Calculated properties

* MoMn2Ni (#166): DFT (PBE) cell volume V (hexagonal axes, 36 atoms) 436.7 Å³, volume per atom 12.13 Å³
* Ta6MoFe5 (#65): r2SCAN meta-GGA conventional cell volume (24 atoms) 353.5 Å³, volume per atom 14.73 Å³
* L12 PdAu3 (Pm-3m): r2SCAN meta-GGA cell volume 67.51 Å³, number of atoms in the cell 4
* Th3P4-type La3S4: vdW-DF2 unit cell volume (28 atoms) 729.7 Å³
* Zn2GeTe4 (#121): HSE06 hybrid DFT volume of the unit cell 438.9 Å³, number of formula units Z 2, volume per atom 31.35 Å³
* Au2AgZn (#166): MACE-MPA-0 (machine-learned potential) unit-cell volume (hexagonal axes) 208.1 Å³, number of formula units Z 3
* TiW2Al6 (#21): DFT (PBEsol) unit-cell volume (18 atoms) 279.1 Å³
* CaCd2As2 (#164): LAK volume of the conventional unit cell (Z = 1) 127.0 Å³, volume per atom 25.39 Å³
* Zr2Ni17 (#194): r2SCAN meta-GGA unit cell volume 445.4 Å³, number of atoms in the cell 38
* Ta3NbPt8 (Immm): DFT (PBEsol) unit cell volume 382.3 Å³, number of formula units Z 2, volume per atom 15.93 Å³
* Ni2PtSe6 (#148): DFT-LDA unit-cell volume (hexagonal axes, 27 atoms) 494.3 Å³, volume per atom 18.31 Å³
* Ta2NiSi2 (#71): optPBE-vdW cell volume 143.6 Å³, number of atoms in the cell 10
* HfPd (Cmcm): r2SCAN meta-GGA unit cell volume 147.8 Å³, number of atoms in the cell 8
* LiSnBr3 (#11): PET-OMat-S (machine-learned potential) volume of the conventional unit cell (Z = 2) 338.4 Å³, volume per atom 33.84 Å³
* CoPd5 (R32): r2SCAN meta-GGA cell volume V (hexagonal axes) 261.9 Å³, number of atoms in the cell 18
* YCo2Ge2 (#129): MACE-MPA-0 (machine-learned potential) conventional cell volume (10 atoms) 159.4 Å³
* Sn3Si5Ge4 (#157): DFT (PBEsol) unit cell volume 292.6 Å³, number of atoms in the cell 12
* BaTaSbO6 (#149): HSE06 hybrid DFT volume of the conventional unit cell 142.1 Å³, number of formula units Z 1, volume per atom 15.79 Å³
* EuPd6Bi (#65): DFT (PBEsol) cell volume V (Z = 6) 814.3 Å³
* FePtNi (I4mm): MS1 volume of the unit cell (6 atoms) 75.14 Å³
* GeSiO4 (#4): DFT (PBE) cell volume V 170.7 Å³, number of formula units Z 2
* Lu3O (#193): HSE06 hybrid DFT unit cell volume 176.7 Å³, number of formula units Z 2
* L12 VNi3: SevenNet-l3i5 (machine-learned potential) volume of the conventional unit cell (4 atoms) 44.78 Å³
* AgAl (#156): DFT (PBEsol) unit-cell volume 65.29 Å³, number of formula units Z 2
* SrCu5Zn7 (#44): r2SCAN meta-GGA cell volume V 382.2 Å³, number of formula units Z 2
* CoSn (P6/mmm): r2SCAN meta-GGA unit cell volume (6 atoms) 102.8 Å³, volume per atom 17.13 Å³
* beta-InSe: MACE-MPA-0+D3(BJ) (machine-learned potential) conventional cell volume (Z = 4) 242.8 Å³
* Ca2TiSnO6 (#123): rigid-ion Morse (force field) volume of the unit cell (Z = 1) 121.5 Å³
* RaSrPdO2F2 (#107): r2SCAN meta-GGA conventional cell volume (Z = 2) 233.8 Å³
* K2Cd2SnTe4 (#12): DFT (PBEsol) unit cell volume 607.6 Å³, number of formula units Z 2
* PtNiAl2 (#225): mBEEF cell volume V (Z = 4) 206.7 Å³
* CuGaC4N4 (#215): MACE-MPA-0 (machine-learned potential) unit cell volume (Z = 1) 203.2 Å³, volume per atom 20.32 Å³